formula, space group, method, result
CaGePN3, Pna21, DFT-r2SCAN, unit cell volume 311.5 Å³; number of atoms in the cell 24
ZnO, F-43m, MACE-MPA-0 (machine-learned potential), unit cell volume (Z = 4) 99.40 Å³; volume per atom 12.43 Å³